Calculated properties

[r2SCAN] NiPdGaAl (P4mm): Re ε_r at 633 nm wavelength = -1.7, imaginary part of the relative permittivity at 633 nm = 7.1
[r2SCAN] Ni2ZrGe2 (P4/nmm): Re ε_r at 633 nm wavelength = 3.6, imaginary part of the relative permittivity at 633 nm = 22
[r2SCAN] AgPt2Sr6 (P-31m): Re ε_r at 633 nm wavelength = -8.4, imaginary part of the relative permittivity at 633 nm = 9.5
[r2SCAN] ScCrAl5 (P4/mmm): Re ε_r at 633 nm wavelength = -5.3, imaginary part of the relative permittivity at 633 nm = 26